First-principles data

## MgCd$_4$SSe$_4$ in R3m, No. 160
r2SCAN meta-GGA results
unit cell volume (hexagonal axes): 829.2 Å³
number of formula units Z: 3

## WNi$_8$ in I4/mmm, No. 139
HSE06 hybrid DFT results
volume of the unit cell (Z = 2): 196.5 Å³

## yttrium tantalate (YTaO$_4$) in I$\bar{4}$m2, No. 119
SevenNet-l3i5 (machine-learned potential) results
unit cell volume: 181.0 Å³
number of formula units Z: 2

## VCo in Cmmm, No. 65
HSE06 hybrid DFT results
cell volume: 44.88 Å³
number of formula units Z: 2